First-principles data

Formula & Symmetry & Method & Remark & Result \\
\hline
Sr₄MgSiTe₂Se & P6₃/mmc, no. 194 & r2SCAN+rVV10 & - & volume of the unit cell 577.3 Å³; number of formula units Z 2 \\
La₄Se₃S₃ & Pmc2₁, no. 26 & r2SCAN+SOC & - & unit cell volume (20 atoms) 538.0 Å³ \\
CuFeO₂ & Pmc2₁, no. 26 & HSE06 & - & cell volume V (8 atoms) 95.28 Å³; volume per atom 11.91 Å³ \\
CdPbBi₂ & P4̄m2, no. 115 & PET-MAD-S 1.6 (machine-learned potential) & doubtful: it relaxed to a cell whose proportions differ from the given one's by over 8% & unit cell volume 126.4 Å³; number of formula units Z 1 \\
GdCuO₃ & R3̄c, no. 167 & r2SCAN+U & - & volume of the conventional unit cell (hexagonal axes) 326.4 Å³; number of formula units Z 6 \\
LaLu2Cu & P4mm & HSE12s & - & volume of the unit cell 112.7 Å³; number of atoms in the cell 4; volume per atom 28.18 Å³ \\
LaCuN & P4/nmm, no. 129 & HISS & - & unit-cell volume 103.8 Å³; number of atoms in the cell 6 \\
HgCdCoWO₆ & P1, no. 1 & r2SCAN+U & - & unit cell volume 290.4 Å³; number of atoms in the cell 20 \\
GaAlSe3 & Cmc21 & rev-vdW-DF2 & - & conventional cell volume 472.7 Å³; number of formula units Z 4 \\
MoSiC₂ & P3m1, no. 156 & PBE & - & unit cell volume (8 atoms) 93.30 Å³; volume per atom 11.66 Å³ \\
Rb₂ZrTe₃ & Cmc2₁, no. 36 & r2SCAN+rVV10 & - & conventional cell volume 986.6 Å³; number of atoms in the cell 24; volume per atom 41.11 Å³ \\
EuNiGe3 & I4mm & PBEsol & - & unit cell volume (Z = 2) 178.7 Å³ \\
MgZnSiS₄ & Imma, no. 74 & r²SCAN & - & conventional cell volume 526.3 Å³; number of atoms in the cell 28 \\
SiH₂Te & P2₁/c, no. 14 & r2SCAN+D4 & - & conventional cell volume 309.3 Å³; number of atoms in the cell 16 \\
hexagonal diamond Si & P63/mmc & PBE & - & cell volume V 81.77 Å³; number of atoms in the cell 4 \\
BiSbBr₆ & C2, no. 5 & r2SCAN+rVV10 & - & unit-cell volume (16 atoms) 551.0 Å³; volume per atom 34.44 Å³ \\